At the DFT-PBEsol level, orthorhombic GeSb2Se2Te2 (Imm2) shows a unit cell volume of 399.7 Å³ and a number of formula units Z of 2.
According to DFT (LDA), In6AlGaN8 (Cm) has a unit cell volume of 448.3 Å³, a number of atoms in the cell of 32 and a volume per atom of 14.01 Å³.
According to DFT (r2SCAN), YHf2N3 (I4/mmm) has a unit cell volume of 149.4 Å³ and a number of atoms in the cell of 12.
At the DFT-PBEsol level, monoclinic Zr2CoNiSi2 (C2/m) shows a unit cell volume of 173.5 Å³ and a number of atoms in the cell of 12.